Within r2SCAN+rVV10, Rb3Sc3HfSe8 (space group R-3m, #166) (T = 600 K) is found to have a lattice thermal conductivity (κl) along [100] of 1.2 W/m-K, a κph ∥ b of 1.2 W/m-K and a c-axis lattice thermal conductivity of 0.69 W/m-K.

ZnIn2SnO6 (space group Ibca, #73) was studied in r²SCAN, where its magnetic moment per atom equals 0.00 μ_B/atom.

Fe10AlB3 (space group Fm-3m, #225) was studied in r2SCAN with spin–orbit coupling, where its μ_orb of Al (spins ∥ a) equals 0.003 μ_B.

Within r²SCAN, HfNi2Zn (space group Fm-3m) is found to have a Fermi-level density of states g(EF) in the presence of SOC of 0.58 per eV per atom and a cohesive energy including spin-orbit coupling of 4.58 eV atom⁻¹.

A neutral vacant K site in beta-K2CrO4 (K-rich growth conditions, 4c site at fractional coordinates (0.34, 0.25, 0.92)) was studied in r²SCAN, where its formation energy E_f equals 5.46 eV.

Pt3Se4 (space group Fd-3m) was studied in r²SCAN, where its interband ε2 at 3 eV equals 8.0 and its interband ε2 at 5 eV equals 5.2.

CdZnInOF5 (space group Cmm2, #35) was studied in HSE06, where its calculated Eg equals 3.28 eV.

Within r2SCAN+rVV10, amorphous Ta2O5-Nb2O5 (molar ratio 56:44) (remark: a learned potential made the glass) is found to have a glass-limit thermal conductivity at 300 K from Cahill's formula of 0.75 W/m-K, a glass-limit thermal conductivity from Cahill's formula for T ≫ ΘD of 0.80 W/m-K, a longitudinal wave velocity of 4.04 km s⁻¹ and a transverse sound velocity of 2.31 km s⁻¹.

Within GW (G₀W₀@r2SCAN), AgCuAl2S4 (space group I-42m) is found to have a quasiparticle residue at the top of the valence band of 0.73 and a CBM quasiparticle weight Z of 0.80.

Within r²SCAN, superfluorous phase B (Mg10Si3O14F4) is found to have a C11 of 281 GPa, a C12 of 79.1 GPa, a C13 of 89.2 GPa, a C22 of 295 GPa, a C23 of 86.7 GPa and a C33 of 290 GPa.

Within r2SCAN+rVV10, Rb2InBr3 (space group C2/c, #15) is found to have a Rb 4p orbital occupancy per atom of 6.0, a Rb 4p-band center vs. VBM (occupied states) of -10.31 eV, an In 5s orbital occupancy per atom of 1.9, an In 5s-band center vs. VBM (occupied states) of -2.47 eV, an In 5p orbital occupancy per atom of 0.9 and a Br 4p orbital occupancy per atom of 5.6.

Within r2SCAN-L, AgAlCOCl4 (space group P-1, #2) (remark: doubtful: it includes the strain energy of another functional's geometry) is found to have a formation enthalpy of -1.17 eV atom⁻¹.

Within PBEsol, InSbO4 (space group Cmcm, #63) (using the InAsO4 cell parameters) is found to have a min. optical phonon freq. at Γ (imag. as negative) of 85.20 cm^-1.

Cu2InGaO4 (space group P-3m1, #164) (T = 300 K) was studied in r²SCAN, where its v_median of heat carriers along the axis of largest κ equals 3.4 km s⁻¹ and its κ-weighted median phonon lifetime for transport along the most conductive direction equals 23 ps.

Cs2GaBSe4 (space group C2, #5) was studied in r2SCAN with spin–orbit coupling, where its r2SCAN band gap with spin-orbit coupling equals 2.72 eV.

Within r²SCAN, SrCaCuGe2Si (space group Fmmm, #69) is found to have a main component Vzz of the EFG tensor at Sr of 0.62 ×10²¹ V/m², an asymmetry parameter of the electric field gradient at Sr of 0.81, a Sr NQCC (absolute value) of 4.56 MHz, a highest Sr NQR frequency of 0.718 MHz, a main component Vzz of the EFG tensor at Ca of 0.22 ×10²¹ V/m² and an asymmetry parameter of the electric field gradient at Ca of 0.32.

Within r²SCAN, HoAuIn (space group P-62m, #189) is found to have a ħω_p,a of 1.7 eV and a c-axis plasma frequency of 5.5 eV.

Within r²SCAN, amorphous TiO2-Ta2O5 (molar ratio 81:19) (remark: a learned potential made the glass) is found to have a static relative permittivity of 27.359.

Within r²SCAN, hcp Hf (space group P63/mmc, #194) is found to have a meta-GGA (r2SCAN) adsorption energy for *F of -3.033 eV.

AgCd2AlO4 (space group I-42m, #121) was studied in r²SCAN, where its Al NQCC (absolute value) equals 0.311 MHz, its highest Al NQR frequency equals 0.093 MHz, its main component Vzz of the EFG tensor at O equals -1.78 ×10²¹ V/m², its asymmetry parameter of the electric field gradient at O equals 0.82, its O NQCC (absolute value) equals 1.10 MHz and its highest O NQR frequency equals 0.301 MHz.

ordered GeS0.5Se0.5 (space group P21/c, #14) was studied in rev-vdW-DF2, where its avg. interlayer spacing equals 5.405 Å.

VNiIrGa (space group I-4m2, #119) was studied in r²SCAN, where its spectral reflectance R(λ) at 450 nm equals 58 %, its spectral reflectance R(λ) at 550 nm equals 56 %, its spectral reflectance R(λ) at 633 nm equals 53 % and its spectral reflectance R(λ) at 650 nm equals 52 %.

Within LDA, NbVAu8Ag2 (space group P4/mmm, #123) is found to have a N(E) within ~0.4 eV of EF of 0.531 states/eV per atom.

KScTe2 (space group R-3m, #166) was studied in HSE06, where its calculated Eg equals 1.60 eV.